AM05 run on V3Mo2 (space group R-3m) finished: cell volume V (hexagonal axes, 15 atoms) = 206.8 Å³, volume per atom = 13.79 Å³
PBE run on InSe (indium monoselenide) (space group I4/mcm) finished: volume of the unit cell = 466.3 Å³, number of atoms in the cell = 16
r2SCAN run on Cu2Au2In5Sn3 (space group Fmm2) finished: volume of the conventional unit cell (Z = 4) = 1092 Å³
PBEsol run on CaYS2 (space group P4/mmm) finished: unit-cell volume = 84.13 Å³, number of formula units Z = 1
HSE06 run on Ru5Au (space group P4/mmm) finished: volume of the unit cell = 83.69 Å³, number of formula units Z = 1
PBE+U run on TlMn4SbO9 (space group C2/m) finished: volume of the unit cell (60 atoms) = 837.6 Å³
r2SCAN run on LiSi (lithium monosilicide) (space group Immm) finished: cell volume V = 153.6 Å³, number of formula units Z = 4
r2SCAN run on LuAuO2 (space group R-3m) finished: volume of the conventional unit cell (hexagonal axes, 12 atoms) = 189.1 Å³